First-principles data

indium orthoarsenate (InAsO<sub>4</sub>) (space group Cmmm, #65) by LDA => frequency of the lowest Γ-point optical mode (negative values denote imaginary frequencies) 63.00 cm^-1
InGaAl4P2As4 (space group Cm), +3% biaxial strain in the (100) plane by GGA-PBEsol => frequency of the lowest Γ-point optical mode (negative values denote imaginary frequencies) 67.38 cm^-1
Hg3Zn2S5 (space group Imm2) by GGA-PBEsol => frequency of the lowest Γ-point optical mode (negative values denote imaginary frequencies) 24.88 cm^-1, κ<sub>l</sub>,avg (300 K) 1.591 W/mK, directionally averaged lattice thermal conductivity at 300 K without isotope scattering 1.609 W/mK
Ba<sub>3</sub>La (space group Fm-3m, #225) by WC => frequency of the lowest Γ-point optical mode (negative values denote imaginary frequencies) 66.18 cm^-1
C<sub>4</sub>O<sub>6</sub> (space group P2<sub>1</sub>/c, #14), at p = 8 GPa by rVV10 => frequency of the lowest Γ-point optical mode (negative values denote imaginary frequencies) -35.74 cm^-1
Ti<sub>2</sub>N<sub>2</sub>O (space group I4/mmm, #139) by SevenNet-0+D3(BJ) (machine-learned potential) => frequency of the lowest Γ-point optical mode (negative values denote imaginary frequencies) 158.2 cm^-1
CsZnInBr<sub>2</sub>Cl<sub>4</sub> (space group C2, #5) by r²SCAN => frequency of the lowest Γ-point optical mode (negative values denote imaginary frequencies) 35.25 cm^-1, mean electronic dielectric constant ε<sub>∞</sub> 2.803, zero-frequency electronic refractive index (directional average) 1.674
CuHg2InSe4 (space group I-4), -0.5% biaxial strain in the (001) plane by r²SCAN => frequency of the lowest Γ-point optical mode (negative values denote imaginary frequencies) 27.46 cm^-1